Simulation summary

With r²SCAN, we obtain for CrPd₁₄In intermetallic in P4/mmm a unit cell volume of 242.1 Å³ and a number of atoms in the cell of 16. With PBEsol, we obtain for Mg₂ZnAl intermetallic in Pm a unit cell volume of 73.97 Å³, a number of atoms in the cell of 4 and a volume per atom of 18.49 Å³. With r²SCAN, we obtain for Be₂LiBO₄ in I-42m a unit cell volume of 111.0 Å³, a number of formula units Z of 2 and a volume per atom of 6.940 Å³. With r2SCAN+U, we obtain for manganese vanadium oxide (Mn₂V₅O₈) in C2 a unit cell volume of 325.2 Å³, a number of formula units Z of 2 and a volume per atom of 10.84 Å³. Calculations on Ti₃Ta₇ intermetallic in C2/m with PET-MAD-S 1.6 (machine-learned potential) yield a unit cell volume of 355.3 Å³ and a number of atoms in the cell of 20. Calculations on yttrium zinc germanide (YZnGe) in P6₃/mmc with rev-vdW-DF2 yield a unit cell volume (Z = 4) of 239.6 Å³. Calculations on tetragonal KN₃ with r2SCAN+rVV10 yield a unit cell volume (16 atoms) of 252.5 Å³ and a volume per atom of 15.78 Å³. With r²SCAN, we obtain for Tl₂NiC₄N₄ in P2₁/c a unit cell volume of 400.6 Å³ and a number of atoms in the cell of 22. Calculations on Fe2P-type Pt₂Ge with r²SCAN yield a unit cell volume (9 atoms) of 139.3 Å³ and a volume per atom of 15.48 Å³. Calculations on LaRu2GeP in I4mm with r2SCAN+D3(BJ)-ATM yield a unit cell volume (10 atoms) of 177.2 Å³. With r2SCAN+U, we obtain for NiBa₂TeO₆ in Fm-3m a unit cell volume (40 atoms) of 535.2 Å³ and a volume per atom of 13.38 Å³. Calculations on Ge₃C in P-3m1 with PBE yield a unit cell volume of 142.9 Å³ and a number of formula units Z of 2. With r²SCAN, we obtain for Ti₂WGa intermetallic in P4/mmm a unit cell volume of 63.20 Å³ and a number of atoms in the cell of 4. With r²SCAN, we obtain for SnSi3O8 in C2/m a unit cell volume of 210.7 Å³ and a number of atoms in the cell of 24. With WC, we obtain for strontium calcium phosphide (Sr₇CaP₄) in R3m a unit cell volume (hexagonal axes) of 1376 Å³ and a number of atoms in the cell of 36. With PBEsol, we obtain for TaCrGe in P-62m a unit cell volume (9 atoms) of 128.1 Å³. Calculations on palladium vanadium oxide (PdV₂O₆) in P-1 with r²SCAN yield a unit cell volume of 103.1 Å³ and a number of atoms in the cell of 9. Calculations on Zr₆NiPb₂ intermetallic in P-62m with r²SCAN yield a unit cell volume (Z = 1) of 198.5 Å³ and a volume per atom of 22.06 Å³. Calculations on indium aluminum sulfide (InAlS₂) in C2/c with PBEsol yield a unit cell volume of 372.9 Å³ and a number of formula units Z of 4. With PBE, we obtain for barium copper ruthenium oxide (BaCu₃Ru₄O₁₂) in Im-3 a unit cell volume (Z = 2) of 429.3 Å³. With r2SCAN+rVV10, we obtain for pyrite-type ZnS₂ a unit cell volume (12 atoms) of 207.7 Å³. With WC, we obtain for Ag in Fm-3m a unit cell volume of 67.01 Å³, a number of atoms in the cell of 4 and a volume per atom of 16.75 Å³. Calculations on Cs2CoPd2S4 in Fmmm with HSE06 yield a unit cell volume (Z = 4) of 968.8 Å³ and a volume per atom of 26.91 Å³. Calculations on strontium palladium bromide (SrPdBr₆) in R-3m with r²SCAN yield a unit cell volume (hexagonal axes, Z = 3) of 824.3 Å³. Calculations on GeGa₄Te₇ in P-3m1 with rev-vdW-DF2 yield a unit cell volume of 323.2 Å³, a number of atoms in the cell of 12 and a volume per atom of 26.93 Å³. With r2SCAN+rVV10, we obtain for barium palladium platinum telluride (Ba₆PdPt₂Te) in C2/m a unit cell volume (20 atoms) of 871.4 Å³. Calculations on lithium silver thorium telluride (LiAgThTe₃) in Cmcm with r2SCAN+rVV10 yield a unit cell volume of 722.2 Å³ and a number of atoms in the cell of 24. Calculations on Al₂CoRh₂MnTi₂ in P-4m2 with HSE06 yield a unit cell volume (8 atoms) of 104.0 Å³ and a volume per atom of 13.00 Å³. With r2SCAN+rVV10, we obtain for rhodium tin antimonide (Rh₄SnSb₃) in Pm a unit cell volume (8 atoms) of 146.3 Å³ and a volume per atom of 18.29 Å³. Calculations on SnZn₂SiO₆ in R3 with r²SCAN yield a unit cell volume (hexagonal axes) of 293.8 Å³ and a number of atoms in the cell of 30. With PBEsol, we obtain for Ga₄P₃N in P-43m a unit cell volume (Z = 1) of 140.8 Å³ and a volume per atom of 17.59 Å³. Calculations on MoSi2-type ZnTi₂ in I4/mmm with r2SCAN+SOC yield a unit cell volume (6 atoms) of 96.45 Å³.